Simulation summary

Task: estimate the r²SCAN result for SrCaTi2O6 (Pmn21).
Answer: unit cell volume 232.5 Å³ and number of formula units Z 2

Q: What does GGA-PBE give for A15 Mo3Si?
A: The unit cell volume is 118.1 Å³, the number of atoms in the cell is 8 and the volume per atom is 14.76 Å³.